* VFeNi2 (space group P4/mmm): r2SCAN meta-GGA ε_2^inter(3 eV) 23, ε_2^inter(5 eV) 7.1
* Cs2CoSe2 (space group Ibam): r2SCAN+rVV10 maximum phonon frequency 239 cm⁻¹, maximum ω_LO(Γ) 239 cm⁻¹
* (1 0 0)-oriented cadmium diarsenide surface (space group I4122), outermost layer 2 As, subsurface As, from the bulk band edges: HSE06 hybrid DFT surface ionization energy 5.51 eV
* D019 Mg3Al: r2SCAN meta-GGA ε_2^inter(3 eV) 5.0, ε_2^inter(5 eV) 0.81
* Zr2Si/Si(110) metal-semiconductor junction, with interfacial Er: r2SCAN with HSE06 band edges (remark: this method failed its lab check; 4f levels left out) n-type SBH 0.26 eV, p-type SBH 0.86 eV
* CuCd2AlTe4 (space group I-42m): HSE06 hybrid DFT computed bandgap energy 1.84 eV
* In3MoO7 (space group P21): HSE06 hybrid DFT high-frequency relative permittivity 5.05, refractive index 2.25, birefringence Δn 0.102, reflectance in the transparent region below the gap 0.147, electronic contribution to the polarizability 18.3 Å³ per formula unit
* RbRaUO4 (space group I4mm): r2SCAN+U V/N 19.3 Å3/atom
* Ti4C2SbS (space group P-6m2): r2SCAN meta-GGA electronic density of states at the Fermi level N(E_F) 0.43 per eV per atom
* Sc2InN3 (space group P-3m1): PBE0 computed bandgap energy 2.83 eV
* Be2SeS (space group P-4m2), at 300 kelvin: r2SCAN meta-GGA phonon thermal conductivity 78 W/mK, monoisotopic lattice thermal conductivity 100 W/mK, lattice thermal conductivity of a polycrystal with 100 nm grains 27 W/mK, phononic thermal diffusivity 39 mm²/s, ρc_v 2.00 MJ/(m³ K), anharmonic linewidth/frequency (heat-capacity-weighted, %) 0.28
* Ni2In3 on AlGaN2(10-10): r2SCAN meta-GGA specific interface energy γ_i 1.95 J/m²